Calculated properties

Au2MnMg (No. 225) by r2SCAN meta-GGA -> D(EF) with spin-orbit interaction 0.34 per eV per atom